[DFT (r2SCAN)] silver bismuth oxide AgBiO2 (space group R-3m): cell volume V (hexagonal axes, Z = 3) = 220.5 Å³
[r²SCANh] barium strontium europium arsenide Ba15Sr8EuAs16 (space group P1): conventional cell volume (40 atoms) = 1644 Å³